Computed values

formula & space group & system & method & remark & result \\
\hline
ScZn2 & No. 74 & - & DFT-r2SCAN & - & 3d-projected local density of states at the Fermi level per eV per scandium atom 1.00; 3d-projected local density of states at the Fermi level per eV per zinc atom 0.012 \\
Mg2HfGa5 & P-1 & - & DFT-PBEsol & doubtful & density of states N(E) averaged over approximately EF ± 0.4 eV 0.367 states/eV per atom \\
TmCrB4 & No. 55 & - & DFT-r2SCAN & - & Fermi-level density of states 0.034 per eV per atom \\
TbZn2PN4 & I-42m & - & DFT-r2SCAN & 4f levels left out & ΔE_hull 0.0 meV per atom; calculated density 6.94 g/cm^3 \\
Cu2ZnGeSe2S2 & Pmn21 & - & DFT-r2SCAN & - & compression modulus 74 GPa \\
YxNi1−xN (x = 0.967) & No. 225 & disordered solid solution & DFT-r2SCAN & - & mixing energy per atom (ΔE_mix) 29.1 meV per atom; solid-solution interaction parameter W 1.808 eV per shared site; total spin moment per atom 0.03 μB/atom; calculated density 5.82 g/cm^3; (V − V_Vegard)/V_Vegard 0.8 % \\
RbTlI2 & R3m & - & DFT-r2SCAN & - & lowest Γ-point phonon frequency excluding acoustic modes (imaginary reported as negative) 36.27 1/cm; mean high-frequency relative permittivity 3.578; n∞ (orientational average) 1.891; refractive index difference ne − no -0.028 \\
Sc4As3S & Cmmm & - & r2SCAN with the coupling to phonons & - & r2SCAN electronic specific heat coefficient γ, including any spin-orbit correction 5.27 mJ/(mol K²) \\
NaCaSiO3(OH) & No. 4 & O self-interstitial (O_i), defect formation energy minimized over growth conditions & r2SCAN with HSE06 band edges & further charges may be stable & defect formation energy at mid-gap 2.20 eV \\
Na3PaNp2Se6 & No. 12 & neptunium-237 Mössbauer spectra & r2SCAN+rVV10 & - & Np isomer shift δ (vs. NpAl2) 22 mm/s \\
Mg3As2 & Ia-3 & As vacancy, site 8a at 0 0 0 & DFT-HSE06 & - & acceptor ionization energy (0/−1) 1.99 eV; (0/−1) defect level below the bottom of the conduction band 0.06 eV \\
Sc4BiSbSe2 & P2/m & - & DFT-r2SCAN & - & C46 17.5 GPa \\